First-principles data

## triclinic C₁₈H₁₂CuS₁₂ [P1̄]
r²SCAN+rVV10 results
unit cell volume (43 atoms): 534.9 Å³

## monoclinic C₈H₆S₂ [P2₁/c]
r²SCAN+D3(BJ)-ATM results
unit cell volume: 370.3 Å³
number of atoms in the cell: 32

## tetragonal Rb₂Al₂PbSn [P4mm]
MACE-MPA-0 (machine-learned potential) results
unit cell volume: 202.4 Å³
number of atoms in the cell: 6

## tetragonal MoMgZn₂ [P4/mmm]
mBEEF results
unit-cell volume (Z = 1): 62.07 Å³

## cubic LiAgIn₂ [Fm3̄m]
GAM results
volume of the unit cell (16 atoms): 345.6 Å³

## Ru2BiO6 [P-31m]
MACE-MPA-0 (machine-learned potential) results
volume of the unit cell: 118.7 Å³
number of atoms in the cell: 9

## CdGeNBi [P3m1]
RPBE results
volume of the conventional unit cell: 101.5 Å³
number of formula units Z: 1

## orthorhombic Na₃PtH₄ [Cmcm]
DFT (r2SCAN) results
unit cell volume (Z = 4): 452.8 Å³

## tetragonal TiMo₂Al₂ [P4/mbm]
hybrid DFT (HSE06) results
unit cell volume (10 atoms): 152.7 Å³

## CsCl-type MnRh
DFT-PBEsol results
unit cell volume (2 atoms): 26.67 Å³

## Co2SiO4 [P21/c]
PBE+U results
unit cell volume: 303.0 Å³
number of atoms in the cell: 28
volume per atom: 10.82 Å³

## tetragonal Sr₂NiRuO₆ [P4/mbm]
DFT (r2SCAN) results
unit-cell volume (Z = 2): 232.6 Å³

## tetragonal MoPtNi₂ [I4/mmm]
PET-OMat-S (machine-learned potential) results
cell volume: 105.1 Å³
number of atoms in the cell: 8

## B2 ScRh [Pm3̄m]
DFT (LDA) results
unit cell volume: 31.50 Å³
number of formula units Z: 1

## trigonal MgLaCo₂P₂ [P3̄m1]
DFT-PBEsol results
cell volume V: 91.68 Å³
number of formula units Z: 1

## rhombohedral Ga₂Se₃ [R3̄c]
DFT-PBEsol results
cell volume V (hexagonal axes): 637.5 Å³
number of formula units Z: 6

## defect stannite HgIn₂Te₄
DFT (r2SCAN) results
unit cell volume: 504.1 Å³
number of atoms in the cell: 14

## α-NiS [P6₃/mmc]
DFT (LDA) results
unit cell volume: 49.60 Å³
number of atoms in the cell: 4
volume per atom: 12.40 Å³

## La2CSe [R-3m]
vdW-DF3-opt1 results
unit cell volume (hexagonal axes): 289.4 Å³
number of formula units Z: 3

## tetragonal ScFe₂B₂C [I4/mmm]
DFT (r2SCAN) results
cell volume V: 124.7 Å³
number of atoms in the cell: 12

## LuGaSn2 [P4/nmm]
DFT-PBEsol results
cell volume V (Z = 2): 177.8 Å³

## monoclinic Ge₂Si [P2/m]
DFT-PBEsol results
unit-cell volume (12 atoms): 263.1 Å³
volume per atom: 21.92 Å³

## L12 TiPd₃ [Pm3̄m]
DFT-PBEsol results
unit-cell volume (Z = 1): 57.78 Å³

## tetragonal Y₂SbSe [P4/mmm]
MACE-MPA-0 (machine-learned potential) results
conventional cell volume: 108.9 Å³
number of atoms in the cell: 4